First-principles data

r2SCAN predicts that tetragonal La2IrAgC in P4/mmm, no. 123 has a C11 of 167 GPa, a C12 of 41.9 GPa, a C13 of 45.5 GPa, a C33 of 368 GPa, a C44 of 24.3 GPa and a C66 of 26.6 GPa.
r2SCAN predicts that monoclinic CoPtAl2 in P21, no. 4 ([100] axis strained by +1.5%, remaining dimensions unchanged) has a net magnetization of 0.26 μB/atom.
r2SCAN gives tetragonal Ti2PtCu2AuZn2 in P-4m2, no. 115 a formation energy of -0.41 eV per atom.
r2SCAN predicts that ScTi2Se4 in C2/m has a calculated bandgap of 0.00 eV.